Computed values

SrEuAs (I4/mmm, No. 139) / r2SCAN / cell volume: 365.8 Å³ / number of atoms in the cell: 12
Ca2HgAsP (Cmc21, No. 36) / r2SCAN+rVV10 / unit cell volume: 476.6 Å³ / number of formula units Z: 4 / volume per atom: 23.83 Å³
WSSe (P3m1, No. 156) / PBE+D3(BJ) / conventional cell volume (12 atoms): 223.1 Å³
Nd2BC (C2/m, No. 12) / vdW-DF3-opt2 / unit cell volume (16 atoms): 338.2 Å³
SnGe12Si3 (P3m1, No. 156) / HISS / volume of the conventional unit cell: 360.9 Å³ / number of formula units Z: 1
Zn2STe (R3m, No. 160) / PBEsol / unit-cell volume (hexagonal axes, 12 atoms): 281.6 Å³
Cd2GeAs4 (Pnma, No. 62) / r2SCAN / cell volume V (Z = 4): 693.6 Å³
orthorhombic OsB2 / MACE-MPA-0 (machine-learned potential) / conventional cell volume: 53.85 Å³ / number of formula units Z: 2 / volume per atom: 8.975 Å³
SrCu3O4 (Cmmm, No. 65) / r2SCAN / conventional cell volume (Z = 2): 212.5 Å³ / volume per atom: 13.28 Å³
HfSc5FeSb2 (Amm2) / PBEsol / cell volume (18 atoms): 373.6 Å³ / volume per atom: 20.76 Å³
LiLa2AgO2Se2 (P-4m2, No. 115) / r2SCAN / conventional cell volume: 156.2 Å³ / number of formula units Z: 1
Pt7Ni (Fm-3m, No. 225) / EAM (force field) / conventional cell volume (32 atoms): 463.0 Å³
Ta2NbGe6 (C222, No. 21) / HSE06 / unit cell volume: 287.2 Å³ / number of atoms in the cell: 18 / volume per atom: 15.96 Å³
Mo3SnS8 (P-6m2, No. 187) / rev-vdW-DF2 / cell volume (Z = 1): 228.0 Å³ / volume per atom: 19.00 Å³
PtCoSi (F-43m, No. 216) / PBE / volume of the conventional unit cell: 167.3 Å³ / number of atoms in the cell: 12
CaB2S4 (Cccm, No. 66) / LDA / conventional cell volume (Z = 4): 473.0 Å³ / volume per atom: 16.89 Å³
MnPdNi6 (P4/mmm, No. 123) / PBEsol / volume of the conventional unit cell: 89.20 Å³ / number of formula units Z: 1
AuAgPb6 (R-3m, No. 166) / PET-OMat-S (machine-learned potential) / volume of the unit cell (hexagonal axes): 684.0 Å³ / number of formula units Z: 3
Ag2HgPbTe4 (I-42m, No. 121) / N12 / unit cell volume (Z = 2): 550.3 Å³ / volume per atom: 34.40 Å³
Pt2Al3Si (Pn-3m, No. 224) / r2SCAN+rVV10 / volume of the unit cell (12 atoms): 198.7 Å³
Ge3Si (P-4m2, No. 115) / PET-OMAD-S (machine-learned potential) / unit cell volume: 87.84 Å³ / number of atoms in the cell: 4
calcite-type SrCO3 (R-3c) / PBEsol / unit cell volume (hexagonal axes, Z = 6): 428.7 Å³
BeCrO3H (P-3m1, No. 164) / r2SCAN+rVV10 / unit cell volume (12 atoms): 93.48 Å³
GaBNP (P3m1, No. 156) / WC / volume of the unit cell (Z = 1): 47.70 Å³ / volume per atom: 11.93 Å³
Ti2Nb2Mo5 (Immm) / r2SCAN / volume of the conventional unit cell: 292.4 Å³ / number of formula units Z: 2
Ni2Ge (Pnma, No. 62) / r2SCAN / unit cell volume (Z = 4): 138.7 Å³
Na2SiS3 (C2/m, No. 12) / HSE06 / unit cell volume (24 atoms): 547.9 Å³
Cu2As2S3TeSe2 (Cm, No. 8) / PBE / unit-cell volume: 518.1 Å³ / number of formula units Z: 2 / volume per atom: 25.90 Å³
Ca3Ir4Ge4 (Immm, No. 71) / r2SCAN / volume of the conventional unit cell (Z = 2): 430.8 Å³ / volume per atom: 19.58 Å³
Zr3TiFe8 (R3m, No. 160) / r2SCAN / conventional cell volume (hexagonal axes, 36 atoms): 522.7 Å³
Na2TlCl5 (I4mm, No. 107) / PET-OMAD-S (machine-learned potential) / cell volume V: 626.4 Å³ / number of formula units Z: 2
CsGeI2Br (Pmmm, No. 47) / PBE / unit cell volume (Z = 1): 203.3 Å³